Computed values

Formula, Symmetry, Theory, Remark, B/G, Speed of sound (longitudinal) [km/s], Transverse sound velocity [km/s], Mean sound speed [km/s], θ_Debye [K], "κL,min [W/m·K]"
ordered Hf₀.₅Ti₂.₅C₂, No. 12, DFT-r2SCAN, "metallic, and in good metals electrons carry most of the heat", 1.57, 7.40, 4.35, 4.82, 615, 1.6
YNiCu, No. 187, DFT-r2SCAN, "metallic, and in good metals electrons carry most of the heat", 4.66, 4.38, 1.79, 2.02, 232, 0.65
LaMnAl₁₁, No. 12, DFT-r2SCAN, "metallic, and in good metals electrons carry most of the heat", 1.77, 6.30, 3.58, 3.98, 459, 1.1
C₂H₂N₄O₃, No. 14, r²SCAN+rVV10, -, 2.23, 4.18, 2.21, 2.48, 344, 1.0